{"formula": "21R-SiC", "case": "free holes", "xc": "HSE06 with spin–orbit coupling", "thermopower at 600 K for a doping level of 1e+20 cm⁻³ [μV/K]": 290, "thermopower at 600 K for a doping level of 1e+21 cm⁻³ [μV/K]": 117}
{"formula": "Sn3GeS4", "sg": "Pm", "xc": "r²SCAN+rVV10", "average atomic basin volume of tin from Bader analysis [Å3]": 22.4, "average atomic basin volume of germanium from Bader analysis [Å3]": 18.9, "average atomic basin volume of sulfur from Bader analysis [Å3]": 25.8}
{"formula": "Ba₅Bi₂OSe", "sg": "P4/mmm, tetragonal", "xc": "r²SCAN+rVV10", "band gap pressure coefficient [meV/GPa]": -47.3, "computed change in band gap per unit volumetric strain [eV]": 1.73, "computed dE_g^dir/d ln V [eV]": 1.73, "K [GPa]": 36.5}
{"formula": "TiPd₄Cu", "sg": "C2/m, monoclinic", "xc": "r2SCAN meta-GGA", "remark": "metallic, and in good metals electrons carry most of the heat", "K/G": 3.26, "longitudinal wave velocity [km/s]": 4.94, "S-wave velocity VS [km/s]": 2.31, "mean acoustic wave velocity [km/s]": 2.60, "Debye temperature θD [K]": 318, "minimum lattice thermal conductivity κ_min [W m-1 K-1]": 0.90}